Simulation summary

Q: What does GGA-PBEsol give for neutral $\mathrm{O_{i}}$ in La$_3$Au$_2$Ag$_3$ (P$\bar{6}$2m) (24 atoms per supercell)?
A: The density of electronic states g(E) within roughly 0.4 eV on either side of the Fermi level is 0.682 states/eV per atom.

Q: What does r²SCAN give for TiZrGe$_2$As$_2$ (P4mm)?
A: The lowest Γ-point phonon frequency excluding acoustic modes (imaginary reported as negative) is 96.61 cm-1.

Q: What does r²SCAN give for BaHfIrAl (F$\bar{4}$3m)?
A: The lowest Γ-point phonon frequency excluding acoustic modes (imaginary reported as negative) is 91.75 cm-1.

Q: What does r²SCAN give for Cu$_2$As (P4/nmm)?
A: The average vibrational frequency of the copper atoms is 128 cm-1 and the average vibrational frequency of the arsenic atoms is 144 cm-1.